{"compound": "NbCuZnAl", "space_group": "Pmmm", "method": "r2SCAN", "plasma frequency ωp [eV]": 4.44, "rms electron group velocity at EF [×10⁵ m/s]": 5.26, "interconnect figure of merit ρλ [×10⁻¹⁶ Ω m²]": 14.3, "minimum plasma energy ħω_p [eV]": 3.93, "largest principal plasma frequency [eV]": 4.75, "resistivity scaling figure of merit ρλ for the best axis [×10⁻¹⁶ Ω m²]": 11.6}